r2SCAN predicts that rosiaite-type PbSb2O6 has a computed smallest direct gap of 2.925 eV. r2SCAN predicts that GaGeP [Pmn21] has a formation energy of -0.33 eV per atom.